B-doped diamond (C) with N_B = 10^20.03 cm⁻³ and T_growth = 1700 °C
functional: HSE (25% exact exchange, 33% in cubic BN) defect energies in mass action
log10 of the holes per cm³: 18.85
log10 of the solubility per cm³: 19.82
supersaturation: 0.159 eV

10^20.67 cm⁻³ Ta-doped WS₂ from growth at 1100 °C and anion share 0.6
functional: VASP (PBEsol)
log10 of the holes per cm³: 20.67
supersaturation: -0.252 eV

InSe doped to 10^20 cm⁻³ with zinc and grown at 600 °C in 10^0 bar of hydrogen with the anion chemical potential a fraction 0.8 of the way from the anion-poor to the anion-rich limit
functional: VASP (PBEsol with hybrid band edges)
log10 of the holes per cm³: 15.85

GaSb, doped with 10^19.3 cm⁻³ Zn, grown at 700 °C with anion share 0.6 and 10^−3 bar of hydrogen, annealed at 350 °C
functional: VASP (PBEsol with hybrid band edges)
log10 of the holes per cm³: 19.30
log10 of the compensating charge per cm³: 15.99
supersaturation: -0.530 eV